We ran r2SCAN with HSE06 band edges on Al on the Zn site (Al_Zn) in ZnInGaO4 in No. 160 (remark: further charges may be stable) and found that its donor level (+/0) below E_c is 0.03 eV.
When a vacant O site (Va_O) in Bi2S6O21 in No. 2 (site 2i at 0.23 0.7 0.03) is calculated with hybrid DFT (HSE06) (remark: further charges may be stable), the transition level (2+/0) below E_c is 4.78 eV, the acceptor level (0/−) above E_v is 4.02 eV, the acceptor level (0/−) below E_c is 1.99 eV, the double acceptor level (−/2−) above E_v is 5.04 eV and the double acceptor level (−/2−) below E_c is 0.97 eV.
We ran r2SCAN with HSE06 band edges on Mg on the Ti site (Mg_Ti) in rutile TiO2 (remark: further charges may be stable) and found that its transition level (0/2−) below E_c is 3.20 eV.